{"formula": "amorphous Ta-doped ZrO2 (10 cation % Ta)", "xc": "r2SCAN+rVV10", "remark": "a learned potential made the glass", "mass density [g/cc]": 5.782, "Young's modulus E [GPa]": 129.913, "mean cationic coordination number ⟨CN⟩": 6.474, "average distance between bonded atoms [angstrom]": 2.123, "ΔE_form [eV/atom]": -3.590}
{"formula": "Mg3In3Bi", "sg": "Cmmm", "xc": "r2SCAN+rVV10", "ρ [g/cc]": 6.07, "energy above the lowest-energy combination of other phases [meV/atom]": 67, "crystal binding energy relative to isolated atoms [eV/atom]": 2.39, "density of states at the Fermi level [per eV per atom]": 0.37}
{"formula": "ZrPd8", "sg": "I4/mmm", "xc": "r²SCAN", "ρ [g/cc]": 11.28, "average nearest-neighbor distance ⟨dNN⟩ [angstrom]": 2.786, "a [angstrom]": 8.371, "unit-cell parameter c [angstrom]": 3.959, "average bond length from Pd to its 12 closest atoms [angstrom]": 2.794}
{"formula": "Ta2Tc", "sg": "I4/mmm", "xc": "r2SCAN+rVV10", "ρ [g/cc]": 15.44, "energy above the lowest-energy combination of other phases [meV/atom]": -15, "crystal binding energy relative to isolated atoms [eV/atom]": 8.16, "density of states at the Fermi level [per eV per atom]": 0.33}
{"formula": "a-Zr33.1Al3.3O49N14.6", "xc": "r2SCAN+rVV10", "remark": "a learned potential made the glass", "mass density [g/cc]": 5.377, "Young's modulus E [GPa]": 142.554, "mean cationic coordination number ⟨CN⟩": 6.064, "average distance between bonded atoms [angstrom]": 2.122, "ΔE_form [eV/atom]": -3.122}
{"formula": "Ti2O3(SO4)", "sg": "C2", "xc": "r2SCAN+rVV10", "ρ [g/cc]": 3.65, "energy above the lowest-energy combination of other phases [meV/atom]": 72, "crystal binding energy relative to isolated atoms [eV/atom]": 5.82}
{"formula": "CePdGa", "sg": "Pnma", "xc": "r²SCAN", "ρ [g/cc]": 8.36}
{"formula": "Zr3Ta2Ga3C", "sg": "P63/mcm", "xc": "r²SCAN", "ρ [g/cc]": 9.39, "energy above the lowest-energy combination of other phases [meV/atom]": 59, "crystal binding energy relative to isolated atoms [eV/atom]": 6.11, "density of states at the Fermi level [per eV per atom]": 0.58}
{"formula": "amorphous germanium-tellurium (43 at.% Ge and 57 at.% Te)", "xc": "r2SCAN+rVV10", "remark": "a learned potential made the glass", "mass density [g/cc]": 5.480, "Young's modulus E [GPa]": 26.729, "average coordination number": 2.890, "average distance between bonded atoms [angstrom]": 2.710, "ΔE_form [eV/atom]": 0.061}
{"formula": "Li5As4", "sg": "C2/m", "xc": "r²SCAN", "ρ [g/cc]": 3.46, "energy above the lowest-energy combination of other phases [meV/atom]": 15, "crystal binding energy relative to isolated atoms [eV/atom]": 2.76, "density of states at the Fermi level [per eV per atom]": 0.15}
{"formula": "iron-cobalt-boron metallic glass (63 at.% Fe, 19 at.% Co and 18 at.% B)", "xc": "r²SCAN", "remark": "a learned potential made the glass", "mass density [g/cc]": 7.611, "average coordination number": 12.3, "average distance between bonded atoms [angstrom]": 2.469, "ΔE_form [eV/atom]": 0.0210}
{"formula": "hexagonal Bi2Ge2Te5", "sg": "P-3m1", "xc": "rev-vdW-DF2", "ρ [g/cc]": 7.09, "energy above the lowest-energy combination of other phases [meV/atom]": 8, "lab value": "density 7.28 g/cm³ (trigonal, 87 K, calculated from lattice parameters)"}
{"formula": "iron-boron-carbon metallic glass (71 at.% Fe, 22 at.% B and 7 at.% C)", "xc": "r²SCAN", "remark": "a learned potential made the glass", "mass density [g/cc]": 7.165, "average coordination number": 11.705, "average distance between bonded atoms [angstrom]": 2.415, "ΔE_form [eV/atom]": 0.070}
{"formula": "amorphous Si21Te79", "xc": "r2SCAN+rVV10", "remark": "a learned potential made the glass", "mass density [g/cc]": 4.90}
{"formula": "CuAuCrO5", "sg": "Pna21", "xc": "r2SCAN+U", "ρ [g/cc]": 5.55, "energy above the lowest-energy combination of other phases [meV/atom]": 45}
{"formula": "potassium tetrafluoroferrate(III)", "sg": "Cmcm", "xc": "r2SCAN+U", "ρ [g/cc]": 3.10, "energy above the lowest-energy combination of other phases [meV/atom]": -13}